Computed values

When trigonal ordered Sn0.5Ge0.5S2 (space group P3m1) is calculated with MS2 (remark: doubtful: it includes the strain energy of another functional's geometry), the formation energy per atom is -0.4 eV atom⁻¹. When trigonal CuRu2 (space group P-3m1) (same cell size and shape as Ru2Ir) is calculated with r2SCAN+rVV10, the near-Fermi-level density of states (DOS, window half-width ≈ 0.2 eV) is 1.138 states/eV per atom and the average electron speed at the Fermi level is 3.979 10⁵ m/s. We ran r2SCAN+D4 on rhombohedral Bi2Po2Te (space group R-3m) and found that its mass per unit volume is 8.76 g cm⁻³ and its formation energy with respect to competing phases is -15 meV/atom. We ran PET-OMAD-S (machine-learned potential) on rock-salt ScSe (space group Fm-3m) (remark: without LO-TO splitting) and found that its highest Γ-point phonon frequency is 246 cm^-1. We ran GGA-PBEsol on ScInAlN3 (space group P3m1) (+1% uniaxial strain along [0001]) and found that its lowest zone-center optical phonon frequency (negative if imaginary) is 126.8 cm^-1. When Li2ZrMoO6 (space group R3) is calculated with HSE06, of the electrons alone, at long wavelengths, the linear birefringence is 0.044 and the refractive index n is 2.140. We ran DFT-LDA on neutral V_Al (next to 3 As and 1 P) in orthorhombic Al3As2P (space group Imm2) (54 atoms per supercell, pure elements as reference) (remark: doubtful: it includes the strain energy of another functional's geometry) and found that its energy of formation is 4.4 eV. We ran PET-OMAD-S (machine-learned potential) on B2 AuSc and found that its bulk modulus B is 108 GPa. We ran PBE+D3(BJ) on a sheet of TaReS4 (space group Pm) (2 layers) and found that its energy of cleavage is 0.6 J m⁻². When hexagonal Au2Cs (space group P6/mmm) is calculated with RPBE, the cell volume per atom is 37 A^3/atom. We ran GGA-PBEsol on tetragonal Pb3S7Ti2 (space group I4/mmm) and found that its cell volume per atom is 22 A^3/atom. When NaAgCl2 (space group P4/mmm) is calculated with PET-OMAD-S (machine-learned potential), the aggregate shear-wave velocity V_S is 1.837 km/s and the θ_D from the mean sound velocity is 223.6 K.